{"compound": "La4Sb2AsSe", "space_group": "P2/m", "method": "r²SCAN+rVV10", "band centre from the Fermi level (filled shells, Sb 5p) [eV]": -2.17, "electrons per atom (filled shells, As 4s)": 1.5, "band centre from the Fermi level (filled shells, As 4s) [eV]": -10.46, "electrons per atom (filled shells, As 4p)": 3.8, "band centre from the Fermi level (filled shells, As 4p) [eV]": -2.49, "electrons per atom (filled shells, Se 4p)": 4.6}